| compound | space group | case | functional | remark | minimum stable charge [e] |
|---|---|---|---|---|---|
| wurtzite beryllium oxide | - | B_Be–Li_Be | HSE | B_Be–Li_Be(-6) can rearrange into a lower defect; some electrons of B_Be–Li_Be(-6) may be the host's own; B_Be–Li_Be(-6) may not be converged; shallow levels aren't counted | -6 |
| monoclinic zirconia | P21/c | Cl_O–Ga_Zr | HSE | shallow levels aren't counted | -2 |